First-principles data

We ran r2SCAN shifted to the HSE06 gap on ordered K1.5Li0.5PuO3 [C2/m, #12] and found that its long-wavelength limit of the optical refractive index n_∞ is 1.91, its high-frequency dielectric constant ε_∞ is 3.65, its n at 589 nm is 1.98, its birefringence Δn at long wavelengths is 0.210, its birefringence value (Δn) at λ = 589 nm is 0.292 and its Abbe number is 12.